Simulation summary

tetragonal Al4Ni3Ti (100) surface [#139], film 5.8 angstroms in thickness
functional: HSEsol
density of states within about 0.2 eV of the Fermi level: 0.367 states/eV per atom
spin polarisation near the Fermi level: 4.81 %
largest spin moment on one atom: 1.495 μB

tetragonal Pt3Y2Ca [#123]
functional: DFT (PBEsol)
density of states within about 0.2 eV of the Fermi level: 0.461 states/eV per atom

cubic SnSc4Te3 [#221]
functional: WC
density of states within about 0.2 eV of the Fermi level: 0.487 states/eV per atom

rhombohedral Pt5W [#155]
functional: TASK
density of states within about 0.2 eV of the Fermi level: 0.781 states/eV per atom

orthorhombic AuPtRhTi [#47]
functional: WC+SOC
remark: doubtful: the average over energy may be far from the value at the Fermi level itself, and can even change the other way
density of states within about 0.2 eV of the Fermi level: 0.425 states/eV per atom

Nb2PdSe6, two-dimensional crystal, using the PdNb2S6 cell parameters
functional: DFT-LDA
density of states within about 0.2 eV of the Fermi level: 0.222 states/eV per atom

trigonal TaSi2C3 [#156], +1% axial strain in the [0001] direction
functional: r2SCAN meta-GGA
density of states within about 0.2 eV of the Fermi level: 0.357 states/eV per atom
energy relative to the unstrained cell: 1.541 meV/atom
uniaxial stress, positive in tension: 4.128 GPa

cubic Ir3Ge [#221], using the Ni3Ge cell parameters
functional: DFT (PBEsol)
density of states within about 0.2 eV of the Fermi level: 0.749 states/eV per atom
mean Fermi velocity: 3.590 10⁵ m/s
shear modulus (Hill average): 309.6 GPa
Young's modulus (Hill average): 838.2 GPa
elastic constant C11: 1196 GPa
elastic constant C12: 834.4 GPa

Mn3N2, (101)-cut slab, ≈11-Å-thick layer
functional: r2SCAN meta-GGA
remark: not the ground state
density of states within about 0.2 eV of the Fermi level: 0.389 states/eV per atom
spin polarisation near the Fermi level: -23.24 %
largest spin moment on one atom: 3.709 μB

trigonal ZnTiB [#164]
functional: DFT-LDA
density of states within about 0.2 eV of the Fermi level: 0.343 states/eV per atom

BaCaIrGa [R3m]
functional: r2SCAN meta-GGA
density of states within about 0.2 eV of the Fermi level: 0.748 states/eV per atom
Drude plasma energy (mean over directions): 2.209 eV
Drude plasma energy (in the basal plane): 2.292 eV
Drude plasma energy (along c): 2.032 eV
resistivity times mean free path, ρλ (mean over directions): 34.77 10⁻¹⁶ Ω m²
resistivity times mean free path, ρλ (in the basal plane): 33.08 10⁻¹⁶ Ω m²

tetragonal Ir6WTi [#123]
functional: DFT (PBEsol)
density of states within about 0.2 eV of the Fermi level: 0.367 states/eV per atom
shear modulus (Hill average): 236.6 GPa
Young's modulus (Hill average): 580.9 GPa
elastic constant C11: 705.0 GPa
elastic constant C12: 124.3 GPa
elastic constant C13: 235.7 GPa

tetragonal La2Mg2Sb2As [#139]
functional: r2SCAN-L
density of states within about 0.2 eV of the Fermi level: 0.410 states/eV per atom

TiNi5, (010) film, about 10 Å thick, with Pd for the outermost Ni
functional: r2SCAN meta-GGA
density of states within about 0.2 eV of the Fermi level: 0.689 states/eV per atom

rhombohedral Nb2HfSi2C5 [#160], -1.5% equibiaxial strain in (0001)
functional: OFR2
density of states within about 0.2 eV of the Fermi level: 0.380 states/eV per atom

monoclinic Ge2SnTe4 [#12]
functional: DFT-LDA
density of states within about 0.2 eV of the Fermi level: 0.423 states/eV per atom

rhombohedral CuCo2Hf4 [#166], +2.4% axial strain in the [0001] direction
functional: vdW-DF3-opt2
density of states within about 0.2 eV of the Fermi level: 0.986 states/eV per atom

cubic Pt4YBa [#216]
functional: DFT (PBEsol)
density of states within about 0.2 eV of the Fermi level: 0.706 states/eV per atom

trigonal ScYCSe [#164]
functional: AM05
density of states within about 0.2 eV of the Fermi level: 0.094 states/eV per atom

trigonal Al2PdPt3Y2 [#156]
functional: HSE06 hybrid DFT
density of states within about 0.2 eV of the Fermi level: 0.446 states/eV per atom

hexagonal CoSi2Al6 [#189], using the CoGa2Al6 cell parameters
functional: r2SCAN meta-GGA
density of states within about 0.2 eV of the Fermi level: 0.333 states/eV per atom

tetragonal Ir3Ca2As4 [#99], -0.75% axial strain in the [001] direction
functional: DFT-LDA
remark: doubtful
density of states within about 0.2 eV of the Fermi level: 0.405 states/eV per atom

monoclinic MoSeTe [#12]
functional: DFT-LDA
density of states within about 0.2 eV of the Fermi level: 0.441 states/eV per atom

orthorhombic Al4Ni2ScCa [#38]
functional: r2SCAN-L
density of states within about 0.2 eV of the Fermi level: 0.505 states/eV per atom